Compound & Symmetry & Case & Functional & Remark & V/N [Å^3/atom] \\
\hline
tetragonal CuCd2GaSe4 & I-42m & - & DFT-PBEsol & - & 24.6 \\
rhombohedral Fr2RaZn3F12 & R-3m & - & DFT-r2SCAN & - & 17.0 \\
tetragonal HfTiZr4Si4 & P4/m & ε_biax = +1% in the (001) plane & PET-OMat-S (machine-learned potential) & - & 18.3 \\
orthorhombic Sb(TeO3)Cl & Pnma & - & r2SCAN+rVV10 & - & 18.1 \\
tetragonal niobium digermanide (NbGe2) & I4/mmm & - & DFT-r2SCAN & - & 16.3 \\
trigonal Rb3AgMn2Br9 & P-3m1 & - & r2SCAN+U+rVV10 & - & 30.1 \\
LiSrP & P-6m2 & +2.4% biaxial strain in the (11-20) plane & AM05 & - & 23.1 \\
orthorhombic Sc3Se2 & Pnma & - & DFT-r2SCAN & - & 20.0 \\
orthorhombic La2Cu4ZnHg3 & C222 & - & DFT-PBEsol & - & 19.6 \\
tetragonal CaAgTeF & P4/nmm & +1% uniaxial strain parallel to [001] & DFT-r2SCAN & - & 20.9 \\
orthorhombic Au14SnGe & Amm2 & - & DFT-r2SCAN & - & 17.9 \\
tetragonal Mn4TiN5 & I4/m & - & DFT-r2SCAN & - & 9.4 \\
Hf6IrGa2 & P-62m & - & DFT-r2SCAN & - & 19.8 \\
tetragonal LaAg2Sn2 & I4/mmm & - & DFT-PBEsol & - & 23.8 \\
cubic TiV2Au & F-43m & - & DFT-r2SCAN & - & 14.9 \\
cubic Ca3B2N4 & Pm-3m & spin-restricted & DFT-r2SCAN & - & 14.1 \\
orthorhombic HfWMn & Imma & - & DFT-r2SCAN & - & 16.5 \\
Mn5Ga2Si & I4/mmm & - & DFT-r2SCAN & - & 12.8 \\
orthorhombic Mn3SnN & Cmcm & - & DFT-r2SCAN & doubtful: it relaxed to a cell whose proportions differ from the given one's by over 8% & 14.4 \\
C12H15NO4S & P-1 & - & r2SCAN+rVV10 & - & 9.7 \\
cubic MoCrFe4 & F-43m & - & DFT-r2SCAN & - & 12.8 \\
monoclinic Ra4PBr4 & C2/m & - & r2SCAN+rVV10 & - & 43.3 \\
Pt2SiGe3 & P3m1 & - & PET-OMat-S (machine-learned potential) & - & 22.2 \\
tetragonal CsSr2F5 & I4/mmm & - & PET-MAD-S 1.6 (machine-learned potential) & - & 19.9 \\